Q: What does r2SCAN + SOC give for electrons in LaP3O9 [C2221] (remark: The electrons are so heavy that they may hop rather than move in bands, which the calculation assumes)?
A: The Seebeck coefficient α for a doping density of 1e+18/cm³ at 600 K is -814 uV/K, the Seebeck coefficient α for a doping density of 1e+19/cm³ at 600 K is -615 uV/K, the Seebeck coefficient α for a doping density of 1e+20/cm³ at 600 K is -417 uV/K and the Seebeck coefficient α for a doping density of 1e+21/cm³ at 600 K is -215 uV/K.

Q: What does HSE06 + SOC give for free holes in Ca2HfO4 [Pbam]?
A: The Seebeck coefficient α for a doping density of 1e+18/cm³ at 600 K is 756 uV/K, the Seebeck coefficient α for a doping density of 1e+19/cm³ at 600 K is 558 uV/K, the Seebeck coefficient α for a doping density of 1e+20/cm³ at 600 K is 361 uV/K and the Seebeck coefficient α for a doping density of 1e+21/cm³ at 600 K is 172 uV/K.

Q: What does r2SCAN + SOC give for electrons as charge carriers in BiS3Sb [Pnma] (remark: The undoped crystal's own electrons and holes change the coefficient by 10 μV/K or more up to 10¹⁸ per cm³ at 900 K, and the second set's often at heavier doping and lower temperature too. Those values hang on the gap, and on giving electrons and holes the same relaxation time. r2SCAN usually makes a gap too narrow. HSE06 gives these bands a gap of 1.39 eV)?
A: The Seebeck coefficient α for a doping density of 1e+18/cm³ at 600 K is -567 uV/K, the Seebeck coefficient α for a doping density of 1e+19/cm³ at 600 K is -370 uV/K, the Seebeck coefficient α for a doping density of 1e+20/cm³ at 600 K is -180 uV/K and the Seebeck coefficient α for a doping density of 1e+21/cm³ at 600 K is -31 uV/K.

Q: What does r2SCAN + SOC give for holes in RbAuBr3 [C2/m] (remark: The undoped crystal's own electrons and holes change the coefficient by 10 μV/K or more up to 10¹⁹ per cm³ at 600 K and up to 10²⁰ at 900 K, and the second set's often at heavier doping and lower temperature too. Those values, of which some even have their sign reversed, hang on the gap, and on giving electrons and holes the same relaxation time. r2SCAN usually makes a gap too narrow. HSE06 gives these bands a gap of 0.76 eV)?
A: The Seebeck coefficient α for a doping density of 1e+18/cm³ at 600 K is 41 uV/K, the Seebeck coefficient α for a doping density of 1e+19/cm³ at 600 K is 369 uV/K, the Seebeck coefficient α for a doping density of 1e+20/cm³ at 600 K is 219 uV/K and the Seebeck coefficient α for a doping density of 1e+21/cm³ at 600 K is 64 uV/K.

Task: estimate the HSE06 + SOC result for holes in LiSrBS3 [Pnma].
Answer: Seebeck coefficient α for a doping density of 1e+18/cm³ at 600 K 750 uV/K, Seebeck coefficient α for a doping density of 1e+19/cm³ at 600 K 552 uV/K, Seebeck coefficient α for a doping density of 1e+20/cm³ at 600 K 354 uV/K and Seebeck coefficient α for a doping density of 1e+21/cm³ at 600 K 161 uV/K

Task: estimate the HSE06 + SOC result for electrons in LaYCu2O2S2 [P4mm].
Answer: Seebeck coefficient α for a doping density of 1e+18/cm³ at 600 K -480 uV/K

Q: What does HSE06 + SOC give for electrons as charge carriers in N2ScY [P4/mmm]?
A: The Seebeck coefficient α for a doping density of 1e+18/cm³ at 600 K is -541 uV/K, the Seebeck coefficient α for a doping density of 1e+19/cm³ at 600 K is -344 uV/K, the Seebeck coefficient α for a doping density of 1e+20/cm³ at 600 K is -161 uV/K and the Seebeck coefficient α for a doping density of 1e+21/cm³ at 600 K is -47 uV/K.

Q: What does HSE06 + SOC give for electrons in Sr3ScRhO6 [R-3c]?
A: The Seebeck coefficient α for a doping density of 1e+18/cm³ at 600 K is -831 uV/K, the Seebeck coefficient α for a doping density of 1e+19/cm³ at 600 K is -633 uV/K, the Seebeck coefficient α for a doping density of 1e+20/cm³ at 600 K is -435 uV/K and the Seebeck coefficient α for a doping density of 1e+21/cm³ at 600 K is -240 uV/K.

Q: What does r2SCAN + SOC give for holes in In2GeTe [I-42d] (remark: The undoped crystal's own electrons and holes change the coefficient by 10 μV/K or more up to 10¹⁸ per cm³ at 300 K, up to 10¹⁹ at 600 K and up to 10¹⁹ at 900 K, and the second set's often at heavier doping and lower temperature too. Those values, of which some even have their sign reversed, hang on the gap, and on giving electrons and holes the same relaxation time. r2SCAN usually makes a gap too narrow. HSE06 gives these bands a gap of 0.36 eV)?
A: The Seebeck coefficient α for a doping density of 1e+18/cm³ at 600 K is -48 uV/K, the Seebeck coefficient α for a doping density of 1e+19/cm³ at 600 K is 280 uV/K, the Seebeck coefficient α for a doping density of 1e+20/cm³ at 600 K is 180 uV/K and the Seebeck coefficient α for a doping density of 1e+21/cm³ at 600 K is 71 uV/K.

Q: What does r2SCAN + SOC give for electrons as charge carriers in BiTe2 [C2/m] (remark: The undoped crystal's own electrons and holes change the coefficient by 10 μV/K or more up to 10¹⁸ per cm³ at 300 K, up to 10¹⁹ at 600 K and up to 10²⁰ at 900 K, and the second set's often at heavier doping and lower temperature too. Those values, of which some even have their sign reversed, hang on the gap, and on giving electrons and holes the same relaxation time. r2SCAN usually makes a gap too narrow. HSE06 gives these bands a gap of 0.15 eV)?
A: The Seebeck coefficient α for a doping density of 1e+18/cm³ at 600 K is -20 uV/K, the Seebeck coefficient α for a doping density of 1e+19/cm³ at 600 K is -104 uV/K, the Seebeck coefficient α for a doping density of 1e+20/cm³ at 600 K is -134 uV/K and the Seebeck coefficient α for a doping density of 1e+21/cm³ at 600 K is -49 uV/K.

Task: estimate the r2SCAN + SOC result for free holes in K2CN2 (dipotassium cyanamide) [C2/m].
Answer: Seebeck coefficient α for a doping density of 1e+18/cm³ at 600 K 825 uV/K, Seebeck coefficient α for a doping density of 1e+19/cm³ at 600 K 626 uV/K, Seebeck coefficient α for a doping density of 1e+20/cm³ at 600 K 428 uV/K and Seebeck coefficient α for a doping density of 1e+21/cm³ at 600 K 232 uV/K

Task: estimate the r2SCAN + SOC result for electrons in β-PbO2 [P42/mnm] (remark: The undoped crystal's own electrons and holes change the coefficient by 10 μV/K or more up to 10²⁰ per cm³ at 300 K, up to 10²⁰ at 600 K and up to 10²⁰ at 900 K, and the second set's often at heavier doping and lower temperature too. Those values hang on the overlap, and on giving electrons and holes the same relaxation time. r2SCAN can close a real gap. HSE06 gives these bands a gap of 0.07 eV).
Answer: Seebeck coefficient α for a doping density of 1e+18/cm³ at 600 K -22 uV/K, Seebeck coefficient α for a doping density of 1e+19/cm³ at 600 K -24 uV/K and Seebeck coefficient α for a doping density of 1e+20/cm³ at 600 K -37 uV/K

Task: estimate the HSE06 + SOC result for electrons as charge carriers in γ-Zr(H2PO4)(PO4)·2H2O (remark: The electrons are so heavy that they may hop rather than move in bands, which the calculation assumes).
Answer: Seebeck coefficient α for a doping density of 1e+18/cm³ at 600 K -777 uV/K, Seebeck coefficient α for a doping density of 1e+19/cm³ at 600 K -579 uV/K, Seebeck coefficient α for a doping density of 1e+20/cm³ at 600 K -381 uV/K and Seebeck coefficient α for a doping density of 1e+21/cm³ at 600 K -188 uV/K

Q: What does HSE06 + SOC give for holes in brownmillerite Sr2In2O5 [Ima2]?
A: The Seebeck coefficient α for a doping density of 1e+18/cm³ at 600 K is 590 uV/K, the Seebeck coefficient α for a doping density of 1e+19/cm³ at 600 K is 391 uV/K, the Seebeck coefficient α for a doping density of 1e+20/cm³ at 600 K is 194 uV/K and the Seebeck coefficient α for a doping density of 1e+21/cm³ at 600 K is 34 uV/K.

Q: What does HSE06 + SOC give for electrons in Al2SiO4F2 [Pnma]?
A: The Seebeck coefficient α for a doping density of 1e+18/cm³ at 600 K is -480 uV/K, the Seebeck coefficient α for a doping density of 1e+19/cm³ at 600 K is -285 uV/K and the Seebeck coefficient α for a doping density of 1e+20/cm³ at 600 K is -114 uV/K.

Q: What does HSE06 + SOC give for free holes in Ge2O6Ti [C2/c]?
A: The Seebeck coefficient α for a doping density of 1e+18/cm³ at 600 K is 783 uV/K, the Seebeck coefficient α for a doping density of 1e+19/cm³ at 600 K is 585 uV/K, the Seebeck coefficient α for a doping density of 1e+20/cm³ at 600 K is 387 uV/K and the Seebeck coefficient α for a doping density of 1e+21/cm³ at 600 K is 192 uV/K.

Task: estimate the r2SCAN + SOC result for holes in BaNi2P4 [Immm] (remark: The undoped crystal's own electrons and holes change the coefficient by 10 μV/K or more up to 10²¹ per cm³ at 300 K, up to 10²¹ at 600 K and up to 10²¹ at 900 K, and the second set's often at heavier doping and lower temperature too. Those values hang on the overlap, and on giving electrons and holes the same relaxation time. r2SCAN can close a real gap. HSE06 gives these bands no gap).
Answer: Seebeck coefficient α for a doping density of 1e+18/cm³ at 600 K 12 uV/K, Seebeck coefficient α for a doping density of 1e+19/cm³ at 600 K 12 uV/K, Seebeck coefficient α for a doping density of 1e+20/cm³ at 600 K 12 uV/K and Seebeck coefficient α for a doping density of 1e+21/cm³ at 600 K 13 uV/K

Task: estimate the r2SCAN + SOC result for free holes in sulvanite Cu3NbTe4 [P-43m] (remark: The undoped crystal's own electrons and holes change the coefficient by 10 μV/K or more up to 10¹⁸ per cm³ at 900 K, and the second set's often at heavier doping and lower temperature too. Those values hang on the gap, and on giving electrons and holes the same relaxation time. r2SCAN usually makes a gap too narrow. HSE06 gives these bands a gap of 1.41 eV).
Answer: Seebeck coefficient α for a doping density of 1e+18/cm³ at 600 K 562 uV/K, Seebeck coefficient α for a doping density of 1e+19/cm³ at 600 K 366 uV/K, Seebeck coefficient α for a doping density of 1e+20/cm³ at 600 K 187 uV/K and Seebeck coefficient α for a doping density of 1e+21/cm³ at 600 K 82 uV/K

Q: What does HSE06 + SOC give for holes in monoclinic HfO2 [P21/c]?
A: The Seebeck coefficient α for a doping density of 1e+18/cm³ at 600 K is 750 uV/K, the Seebeck coefficient α for a doping density of 1e+19/cm³ at 600 K is 552 uV/K, the Seebeck coefficient α for a doping density of 1e+20/cm³ at 600 K is 354 uV/K and the Seebeck coefficient α for a doping density of 1e+21/cm³ at 600 K is 159 uV/K.

Task: estimate the r2SCAN + SOC result for free holes in β-gallium monosulfide [P63/mmc].
Answer: Seebeck coefficient α for a doping density of 1e+18/cm³ at 600 K 579 uV/K, Seebeck coefficient α for a doping density of 1e+19/cm³ at 600 K 381 uV/K and Seebeck coefficient α for a doping density of 1e+20/cm³ at 600 K 189 uV/K

Task: estimate the r2SCAN + SOC result for electrons as charge carriers in AsCa2O7P [Cm].
Answer: Seebeck coefficient α for a doping density of 1e+18/cm³ at 600 K -514 uV/K, Seebeck coefficient α for a doping density of 1e+19/cm³ at 600 K -318 uV/K, Seebeck coefficient α for a doping density of 1e+20/cm³ at 600 K -140 uV/K and Seebeck coefficient α for a doping density of 1e+21/cm³ at 600 K -36 uV/K

Task: estimate the HSE06 + SOC result for electrons as charge carriers in Mo3S4Te2 [P3m1].
Answer: Seebeck coefficient α for a doping density of 1e+18/cm³ at 600 K -2 uV/K, Seebeck coefficient α for a doping density of 1e+19/cm³ at 600 K -3 uV/K, Seebeck coefficient α for a doping density of 1e+20/cm³ at 600 K -5 uV/K and Seebeck coefficient α for a doping density of 1e+21/cm³ at 600 K -32 uV/K

Task: estimate the HSE06 + SOC result for free holes in Ag2GeS3 [Imm2].
Answer: Seebeck coefficient α for a doping density of 1e+18/cm³ at 600 K 636 uV/K, Seebeck coefficient α for a doping density of 1e+19/cm³ at 600 K 440 uV/K, Seebeck coefficient α for a doping density of 1e+20/cm³ at 600 K 244 uV/K and Seebeck coefficient α for a doping density of 1e+21/cm³ at 600 K 66 uV/K

Q: What does r2SCAN + SOC give for electrons as charge carriers in ordered Ga0.5Al1.5O3 [P-1]?
A: The Seebeck coefficient α for a doping density of 1e+18/cm³ at 600 K is -459 uV/K, the Seebeck coefficient α for a doping density of 1e+19/cm³ at 600 K is -265 uV/K and the Seebeck coefficient α for a doping density of 1e+20/cm³ at 600 K is -101 uV/K.